Simulation summary

ZrVRe in Imma | BLYP | unit-cell volume: 210.8 Å³ | number of formula units Z: 4
orthorhombic LaPdIn₄ in Cmcm | r²SCAN+rVV10 | conventional cell volume: 569.5 Å³ | number of atoms in the cell: 24 | volume per atom: 23.73 Å³
orthorhombic Sr₂La₆Cu₃TiO₁₆ in Cmmm | r²SCAN+U | unit cell volume (Z = 2): 761.6 Å³
simple cubic bismuth | r2SCAN | unit-cell volume (1 atom): 34.50 Å³
Cs3Ta2NbO9 in Cmmm | r2SCAN | unit cell volume: 417.7 Å³ | number of atoms in the cell: 30
cubic Cu₆InSn in Fm-3m | MS2 | conventional cell volume (32 atoms): 431.5 Å³
orthorhombic KMgAsO₄ in Pna2₁ | r2SCAN | volume of the unit cell (28 atoms): 444.1 Å³
K3Ag3Bi2 in R-3m | r2SCAN | unit cell volume (hexagonal axes, 24 atoms): 774.0 Å³